Calculated properties

WMoB [No. 156], with the lattice vectors of WMoC
functional: GGA-PBEsol
bulk resistivity at room temperature: 11 uOhm cm